compound & symmetry & functional & formation energy [eV/atom] \\
\hline
Ta3Zn4 & I4/mmm & r2SCAN & -0.04 \\
TiPd$_8$Sb$_2$ & C2/m, No. 12 & r2SCAN & -0.48 \\
YZrRhCu & F-43m, No. 216 & r2SCAN & -0.45 \\
Na$_5$PbO$_4$ & Pmmn, No. 59 & r2SCAN & -1.36 \\